First-principles data

| Compound | Symmetry | Theory | Result |
|---|---|---|---|
| Nb4O5 | P42/nmc, #137 | r2SCAN and PBEsol+U | highest polar longitudinal frequency 697 cm-1 |
| Nb5Ti5Ge6 | Amm2, #38 | r²SCAN | states at the Fermi level 0.68 per eV per atom |
| SiGe4 | R-3m | r²SCAN | hole mass (harmonic mean over directions) 0.081 m_e |
| GeBi2Sb2Se7 | P3m1 | PBE0@PBE | computed smallest direct gap 1.012 eV |